Calculated properties

Pb3Sn2SSe4 (R3m) | PET-OMat-S (machine-learned potential) | unit cell volume (hexagonal axes): 856.2 Å³ | number of formula units Z: 3 | volume per atom: 28.54 Å³
AlF4Na (P4/mbm) | r2SCAN | unit cell volume (12 atoms): 146.2 Å³ | volume per atom: 12.18 Å³
Ge2Sc2Te5 (Cm) | vdW-DF | unit cell volume (18 atoms): 571.0 Å³
BaPbHf2O6 (Pmm2) | PBEsol | unit cell volume: 141.6 Å³ | number of formula units Z: 1